MoSi2-type Au2Al in I4/mmm, #139 (biaxially strained by +3% in the (110) plane, cell otherwise fixed) was studied in r²SCAN, where its computed band gap equals 0.00 eV. When unstrained Au2Al (phase not stated) is measured, the band gap is 0 eV (metallic, no gap).
InAlBAs3 in Cm, #8 was studied in evGW0@r2SCAN, where its computed band gap equals 1.07 eV.